{"formula": "ScGaO3", "sg": "P6_3cm, No. 185", "xc": "r²SCAN, harmonic", "frequency of the lowest-lying optic mode at the Brillouin-zone centre (r²SCAN, imaginary taken as negative) [cm-1]": 115, "ω_max(Γ) (r2SCAN, no LO-TO splitting) [cm-1]": 718, "minimum r2SCAN phonon frequency at cell-doubling zone-boundary points (negative if imaginary) [cm-1]": 68, "most negative vibrational frequency with the r2SCAN meta-GGA (0 if all frequencies are real) [cm-1]": 0, "maximum phonon energy ħω_max (r²SCAN) [cm-1]": 734, "avg. phonon freq. (DFT, r2SCAN) [cm-1]": 381}
{"formula": "Np3Rh4P4", "sg": "Immm, No. 71", "xc": "r2SCAN meta-GGA", "average Bader volume of Np [Å^3]": 18.6, "average Bader volume of Rh [Å^3]": 16.0, "average Bader volume of P [Å^3]": 16.5}